According to r²SCAN, LaCuSeS (P21/c, #14) has an occupied Se 4p band centre relative to the VBM of -3.11 eV, a 3p orbital population per S atom (occupied states) of 4.7 and an occupied S 3p band centre relative to the VBM of -3.16 eV.

At the r²SCAN level, ZnAlCrS4 (Imma, #74) shows an occupied S 3p band centre relative to the VBM of -2.72 eV.

At the r2SCAN+U+rVV10 level, AgCuNpCl6 (P-31c, #163) shows an occupied Np 5f band centre relative to the VBM of -1.40 eV, a 3p orbital population per Cl atom (occupied states) of 5.4 and an occupied Cl 3p band centre relative to the VBM of -3.41 eV.

At the r2SCAN+rVV10 level, CsRbZrTe3 (C2/c, #15) shows an occupied Te 5s band centre relative to the VBM of -10.23 eV, a 5p orbital population per Te atom (occupied states) of 4.8 and an occupied Te 5p band centre relative to the VBM of -1.75 eV.

According to r2SCAN+rVV10, CsLaMgSe3 (Cmcm, #63) has an occupied Se 4p band centre relative to the VBM of -1.21 eV.

At the r2SCAN+U+rVV10 level, RbTlCuBr6 (P1) shows an occupied Cu 3d band centre relative to the VBM of -3.28 eV, a 4p orbital population per Br atom (occupied states) of 5.4 and an occupied Br 4p band centre relative to the VBM of -1.55 eV.

At the r2SCAN+rVV10 level, CsAuP2S7 (C2/c, #15) shows an occupied S 3p band centre relative to the VBM of -2.28 eV.

According to r2SCAN+rVV10, TlAgHg2Cl6 (C2/c) has an occupied Hg 5d band centre relative to the VBM of -6.20 eV, a 3p orbital population per Cl atom (occupied states) of 5.5 and an occupied Cl 3p band centre relative to the VBM of -2.57 eV.

According to r2SCAN+rVV10, Ba2MnZrS5 (Cmc21, #36) has an occupied S 3p band centre relative to the VBM of -2.27 eV.

According to r2SCAN+rVV10, Cs2TeI4Br2 (I4/mmm) has an occupied I 5p band centre relative to the VBM of -1.32 eV, a 4p orbital population per Br atom (occupied states) of 5.5 and an occupied Br 4p band centre relative to the VBM of -1.82 eV.

At the r2SCAN+rVV10 level, ordered SnSe0.75S0.25 (Pm, #6) shows an occupied S 3p band centre relative to the VBM of -3.21 eV.

At the r2SCAN+rVV10 level, ordered AlSb0.5P0.5 (I-42d, #122) shows an occupied P 3p band centre relative to the VBM of -3.13 eV.